DFT results

According to DFT-r2SCAN, Cd₂SSe (Cm, No. 8) has a unit-cell volume of 434.4 Å³, a number of atoms in the cell of 16 and a volume per atom of 27.15 Å³.